DFT results

intermetallic Y₃Ni₂Zn in P4/mmm, tetragonal, neutral V_{Y} (next to 8 Ni and 6 Y), 24-atom supercell by r²SCAN -> density of electronic states g(E) within roughly 0.4 eV on either side of the Fermi level 0.680 states/eV per atom